Computed values

| formula | space group | theory | calculated G₀W₀ quasiparticle gap (excitonic effects neglected) [eV] |
|---|---|---|---|
| orthorhombic AuLaO₃ | Pnma | G0W0 from r2SCAN, before the exciton | 2.69 |
| K2Mo2O7 | P-1 | G0W0 from r2SCAN, before the exciton | 5.88 |